Q: What does r²SCAN give for Ge1 Ni5 Sb1 in P4/mmm, #123?
A: The 450 nm reflectance is 50 %, the 550 nm reflectance is 61 %, the 633 nm reflectance is 65 % and the 650 nm reflectance is 66 %.

Task: estimate the r2SCAN+rVV10 result for Ir1 La4 S3 in I4/mmm, #139.
Answer: 450 nm reflectance 33 %, 550 nm reflectance 25 %, 633 nm reflectance 34 % and 650 nm reflectance 34 %

Task: estimate the r²SCAN result for La2CuGa4Al3 in P-4m2.
Answer: 450 nm reflectance 59 %, 550 nm reflectance 61 %, 633 nm reflectance 61 % and 650 nm reflectance 60 %

Q: What does r²SCAN give for B6 Ni3 Tm2 in Cmmm, #65?
A: The 450 nm reflectance is 49 %, the 550 nm reflectance is 52 %, the 633 nm reflectance is 59 % and the 650 nm reflectance is 59 %.

Task: estimate the r²SCAN result for Co1 Fe1 Sc4 in P4/mmm, #123.
Answer: 450 nm reflectance 44 %, 550 nm reflectance 45 %, 633 nm reflectance 54 % and 650 nm reflectance 56 %

Q: What does r2SCAN+rVV10 give for As1 Te2 Y3 in Immm, #71?
A: The 450 nm reflectance is 24 %, the 550 nm reflectance is 20 %, the 633 nm reflectance is 17 % and the 650 nm reflectance is 17 %.

Task: estimate the r²SCAN result for Al2 C1 V3 in P4_132, #213.
Answer: 450 nm reflectance 49 %, 550 nm reflectance 48 %, 633 nm reflectance 51 % and 650 nm reflectance 51 %

Task: estimate the r²SCAN result for Sc4CuIn3 in P4/mmm.
Answer: 450 nm reflectance 49 %, 550 nm reflectance 49 %, 633 nm reflectance 48 % and 650 nm reflectance 49 %

Task: estimate the r²SCAN result for Cu2 Ni9 Zn1 in P4/mmm, #123.
Answer: 450 nm reflectance 59 %, 550 nm reflectance 64 %, 633 nm reflectance 67 % and 650 nm reflectance 67 %

Q: What does r²SCAN give for Cr1 Mn2 N1 Zn1 in P4/mmm, #123?
A: The 450 nm reflectance is 45 %, the 550 nm reflectance is 50 %, the 633 nm reflectance is 51 % and the 650 nm reflectance is 52 %.

Task: estimate the r²SCAN result for Ag2 Al1 Sc1 in P6_3/mmc, #194.
Answer: 450 nm reflectance 49 %, 550 nm reflectance 51 %, 633 nm reflectance 51 % and 650 nm reflectance 50 %

Q: What does r²SCAN give for Mg2TiPd3 in P4/mmm?
A: The 450 nm reflectance is 45 %, the 550 nm reflectance is 58 %, the 633 nm reflectance is 57 % and the 650 nm reflectance is 57 %.

Q: What does r²SCAN give for Ca6 In5 Pd1 in Immm, #71?
A: The 450 nm reflectance is 52 %, the 550 nm reflectance is 53 %, the 633 nm reflectance is 60 % and the 650 nm reflectance is 62 %.

Task: estimate the r²SCAN result for Au1 Ga1 Mg1 Sc1 in F-43m, #216.
Answer: 450 nm reflectance 57 %, 550 nm reflectance 44 %, 633 nm reflectance 50 % and 650 nm reflectance 50 %

Q: What does r²SCAN give for Cr8 Ta3 V1 in P3m1, #156?
A: The 450 nm reflectance is 63 %, the 550 nm reflectance is 63 %, the 633 nm reflectance is 61 % and the 650 nm reflectance is 61 %.

Q: What does r²SCAN give for Au1 Ba4 Pt2 in I-42d, #122?
A: The 450 nm reflectance is 24 %, the 550 nm reflectance is 28 %, the 633 nm reflectance is 58 % and the 650 nm reflectance is 61 %.

Q: What does r²SCAN give for Cu1 Ir2 Zn3 in Cmmm, #65?
A: The 450 nm reflectance is 52 %, the 550 nm reflectance is 55 %, the 633 nm reflectance is 57 % and the 650 nm reflectance is 58 %.

Task: estimate the r²SCAN result for Ga4 W1 in Im-3m, #229.
Answer: 450 nm reflectance 50 %, 550 nm reflectance 44 %, 633 nm reflectance 41 % and 650 nm reflectance 41 %

Q: What does r²SCAN give for Mg3Zn7Al2 in R-3m?
A: The 450 nm reflectance is 79 %, the 550 nm reflectance is 77 %, the 633 nm reflectance is 78 % and the 650 nm reflectance is 79 %.

Q: What does r²SCAN give for La1 Zn3 in Cmcm, #63?
A: The 450 nm reflectance is 64 %, the 550 nm reflectance is 63 %, the 633 nm reflectance is 62 % and the 650 nm reflectance is 62 %.

Q: What does r²SCAN give for Al2 Ga2 Pr1 in I4/mmm, #139?
A: The 450 nm reflectance is 60 %, the 550 nm reflectance is 60 %, the 633 nm reflectance is 60 % and the 650 nm reflectance is 61 %.

Q: What does r²SCAN give for Pd2 Rh1 Y3 in Cmmm, #65?
A: The 450 nm reflectance is 38 %, the 550 nm reflectance is 44 %, the 633 nm reflectance is 56 % and the 650 nm reflectance is 58 %.

Q: What does r²SCAN give for ordered BaMg0.5Zn0.5 in P4/mmm, #123?
A: The 450 nm reflectance is 53 %, the 550 nm reflectance is 62 %, the 633 nm reflectance is 49 % and the 650 nm reflectance is 47 %.

Task: estimate the r²SCAN result for Ca2Au2Zn in Immm.
Answer: 450 nm reflectance 61 %, 550 nm reflectance 72 %, 633 nm reflectance 77 % and 650 nm reflectance 76 %

Task: estimate the r²SCAN result for Cu1 Mg1 Sr2 in Amm2, #38.
Answer: 450 nm reflectance 59 %, 550 nm reflectance 70 %, 633 nm reflectance 71 % and 650 nm reflectance 73 %

Task: estimate the r²SCAN result for Ge1 Pt2 Rh1 in P4/mmm, #123.
Answer: 450 nm reflectance 62 %, 550 nm reflectance 65 %, 633 nm reflectance 62 % and 650 nm reflectance 61 %

Q: What does r2SCAN+rVV10 give for Ag1 Pu2 S4 in Fd-3m, #227?
A: The 450 nm reflectance is 25 %, the 550 nm reflectance is 23 %, the 633 nm reflectance is 25 % and the 650 nm reflectance is 24 %.

Q: What does r²SCAN give for As4 Ni6 Y1 in P-6m2, #187?
A: The 450 nm reflectance is 42 %, the 550 nm reflectance is 44 %, the 633 nm reflectance is 46 % and the 650 nm reflectance is 46 %.

Q: What does r²SCAN give for Pt2 Y1 Zn3 in Immm, #71?
A: The 450 nm reflectance is 52 %, the 550 nm reflectance is 54 %, the 633 nm reflectance is 64 % and the 650 nm reflectance is 64 %.

Task: estimate the r²SCAN result for KAu4In6 in P-6m2.
Answer: 450 nm reflectance 71 %, 550 nm reflectance 71 %, 633 nm reflectance 75 % and 650 nm reflectance 75 %

Task: estimate the r²SCAN result for La5 P1 Sn3 in P6_3/mcm, #193.
Answer: 450 nm reflectance 42 %, 550 nm reflectance 47 %, 633 nm reflectance 45 % and 650 nm reflectance 44 %

Task: estimate the r²SCAN result for Ca1 Hf1 Pd6 in P4/mmm, #123.
Answer: 450 nm reflectance 58 %, 550 nm reflectance 58 %, 633 nm reflectance 52 % and 650 nm reflectance 51 %